Computed values

| formula | space group | system | theory | remark | cleavage energy [J/m^2] |
|---|---|---|---|---|---|
| orthorhombic LaTe₂S | Cmcm | nanosheet, 2-layer slab | r2SCAN+D3(BJ) | doubtful | 0.6 |
| trigonal nickel selenide | P3̄m1 | nanosheet, 4-layer slab | BEEF-vdW | - | 0.2 |
| monoclinic In₂Ga₂Se₃Te | Pm | nanosheet, 2-layer slab | vdW-DF2 | - | 0.2 |
| trigonal GaAlSeS | P3m1 | nanosheet, 2-layer slab | PET-OMAD-S+D3(BJ) (machine-learned potential) | - | 0.5 |
| monoclinic aluminum thiophosphate | C2/m | nanosheet, 1L | r2SCAN+D3(BJ) | - | 0.3 |
| monoclinic InSiTe₃ | C2/m | nanosheet, 1L | r2SCAN+D3(BJ) | - | 0.3 |
| rhombohedral SiBiTe₃ | R3̄ | nanosheet, 1L | HSE06+D3 | - | 0.2 |